According to HSE06, TlInSc2O4 in Cm has a cell volume (16 atoms) of 282.4 Å³.

According to PBE+U, Cr4O5(OH)3 in Pm has a cell volume (Z = 1) of 126.3 Å³.

At the r2SCAN+rVV10 level, IrZrPtS₅ in No. 156 shows a cell volume of 972.5 Å³, a number of atoms in the cell of 48 and a volume per atom of 20.26 Å³.

At the r²SCAN level, Cu₂ScYO₂Te₂ in No. 99 shows a cell volume (Z = 1) of 141.9 Å³.

According to Stillinger-Weber (force field), Zn₂HgCd₅Te₈ in No. 156 has a cell volume of 518.4 Å³ and a number of formula units Z of 1.

According to r2SCAN+rVV10, TbBrCl₂ in No. 12 has a cell volume (16 atoms) of 506.9 Å³.

According to PET-MAD-S 1.6+D3(BJ) (machine-learned potential), SnSi₄C₅ in No. 8 has a cell volume of 227.3 Å³, a number of formula units Z of 2 and a volume per atom of 11.37 Å³.

At the PBE level, PbHfO2S in P4/mmm shows a cell volume (Z = 1) of 88.57 Å³.

According to PBEsol, Fe₂LaGe₂ in No. 139 has a cell volume (10 atoms) of 166.6 Å³ and a volume per atom of 16.66 Å³.

According to PBEsol, GaLuN₂ in No. 166 has a cell volume (hexagonal axes) of 134.1 Å³, a number of formula units Z of 3 and a volume per atom of 11.17 Å³.

At the SevenNet-0 (machine-learned potential) level, CuZnO2 in F-43m shows a cell volume (Z = 16) of 771.2 Å³ and a volume per atom of 12.05 Å³.

According to rev-vdW-DF2, SnZrTe₄ in No. 36 has a cell volume (Z = 4) of 760.9 Å³ and a volume per atom of 31.70 Å³.